Task: estimate the r²SCAN+rVV10 result for Y₂RhAgBi₂ (I4̄2d).
Answer: M_tot per f.u. 0.00 μ_B

Task: estimate the LDA result for RuCo₂AlC (P4/mmm) (remark: doubtful: the smearing may have much effect on the result).
Answer: M_tot per f.u. 0.00 μ_B

Q: What does r2SCAN give for ScZr₃Pd₄ (I4/mmm)?
A: The M_tot per f.u. is 0.00 μ_B.

Task: estimate the r2SCAN result for LiMn₃Se₄ (I4̄2m).
Answer: M_tot per f.u. 0.00 μ_B

Task: estimate the r²SCAN+rVV10 result for CsAuI₂Br (I4/mmm).
Answer: M_tot per f.u. 0.00 μ_B

Task: estimate the PBE result for RbKSi₂H₆ (Pm).
Answer: M_tot per f.u. 0.00 μ_B

Q: What does revPBE give for Mn₂IrPd (C2/m)?
A: The M_tot per f.u. is 0.00 μ_B.

Task: estimate the r2SCAN result for NbNiSi (P6̄2m).
Answer: M_tot per f.u. 0.00 μ_B

Task: estimate the r²SCAN+rVV10 result for Zr₆Mn₇ (C2/m) (remark: the magnetic order is undecided).
Answer: M_tot per f.u. 2.92 μ_B

Task: estimate the r2SCAN result for La₂Cu₃ (Cmcm).
Answer: M_tot per f.u. 0.26 μ_B

Task: estimate the r2SCAN result for Ba₃MoO₆ (P1̄).
Answer: M_tot per f.u. 0.00 μ_B

Q: What does vdW-DF-cx give for C40 NbSi₂?
A: The M_tot per f.u. is 0.00 μ_B.

Task: estimate the PBE result for HfCoPt₆ (P4/mmm).
Answer: M_tot per f.u. 0.00 μ_B

Task: estimate the r2SCAN result for CaCr₂GeO₆ (Cc) (remark: another spin order may be lower).
Answer: M_tot per f.u. 6.0 μ_B

Q: What does PBE give for MgZn₄CuO₆ (P3m1) (remark: another spin order may be lower)?
A: The M_tot per f.u. is 0.52 μ_B.

Q: What does r2SCAN give for SmMnGa (Pnma) (remark: 4f moments left out)?
A: The M_tot per f.u. is 0.00 μ_B.

Task: estimate the r²SCAN+rVV10 result for HfGe₁₁S₂₄ (P2).
Answer: M_tot per f.u. 0.00 μ_B

Task: estimate the r2SCAN result for Fe₃Ir (Fm3̄m).
Answer: M_tot per f.u. 9.58 μ_B

Q: What does r²SCAN+D4 give for RaHg2Po3 (Cmcm)?
A: The M_tot per f.u. is 0.00 μ_B.

Task: estimate the r²SCAN+rVV10 result for Ag2GeTe2Se (Cmc21).
Answer: M_tot per f.u. 0.00 μ_B

Task: estimate the r2SCAN result for Sc₆Al₂O (Fm3̄m) (remark: the magnetic order is undecided).
Answer: M_tot per f.u. 0.00 μ_B

Q: What does PBEsol give for MnAl2 (P6/mmm) (remark: not the ground state)?
A: The M_tot per f.u. is 1.48 μ_B.

Task: estimate the PBEsol result for CoSi₂ (P4/mmm).
Answer: M_tot per f.u. 0.11 μ_B

Q: What does r²SCAN+rVV10 give for PdAu2 (C2/m)?
A: The M_tot per f.u. is 0.00 μ_B.